Calculated properties

1. Sr2CoPtN (space group P4/mmm, #123): r²SCAN log moment slope with log volume 0.75, hydrostatic bulk modulus 75.2 GPa
2. TiMn3Ir2Al2 (space group P-4m2): r²SCAN log moment slope with log volume 0.93, hydrostatic bulk modulus 154 GPa
3. Ba2CoRhGa6 (space group R-3m, #166): r²SCAN log moment slope with log volume 4.91, hydrostatic bulk modulus 73.6 GPa
4. MgV4Ru5 (space group P4/mmm, #123): r²SCAN log moment slope with log volume 5.38, hydrostatic bulk modulus 210 GPa
5. Ba2Zn2Ga2Cr7Sn2O22 (space group P-3m1): r²SCAN+U log moment slope with log volume 0.16, hydrostatic bulk modulus 146 GPa
6. Mn2CuZn6 (space group P6/mmm, #191): r²SCAN log moment slope with log volume 0.55, hydrostatic bulk modulus 99.7 GPa
7. HfNbFeSi2 (space group C2/m, #12): r²SCAN log moment slope with log volume 5.51, hydrostatic bulk modulus 171 GPa
8. HfTiCoRh (space group F-43m, #216): r²SCAN log moment slope with log volume 1.11, hydrostatic bulk modulus 173 GPa
9. RbV5Se8 (space group C2/m, #12): r²SCAN log moment slope with log volume 0.26, hydrostatic bulk modulus 52.3 GPa
10. AgCu2MnS4 (space group I-42m, #121): r²SCAN log moment slope with log volume 1.93, hydrostatic bulk modulus 70.9 GPa
11. La6MnSb2 (space group P-62m, #189): r²SCAN+rVV10 log moment slope with log volume 1.05, hydrostatic bulk modulus 41.9 GPa
12. CrMn3 (space group P4/mmm, #123): r²SCAN log moment slope with log volume 0.67, hydrostatic bulk modulus 82.4 GPa